Simulation summary

Al2SSe2 (space group #9), under biaxial strain of -1% in the (010) plane by DFT-PBEsol -> lowest q = 0 optical phonon frequency ν_opt (minus sign if imaginary) 66.62 cm-1, average electronic part of the relative permittivity 5.889, directionally averaged long-wavelength refractive index 2.427
rhombohedral Pt3Te4(0001)/fcc Cu(110), lattice match 2 by r2SCAN+rVV10 -> W_sep 1.69 J/m², minimum atom–atom distance between film and substrate 2.57 Å, contact potential across the interface 0.266 eV